Calculated properties

DFT (PBEsol) run on Sc3AgIn2 [P-3m1], Zn substituting for Ag, 1 in 6 finished: substitution energy = -0.1 eV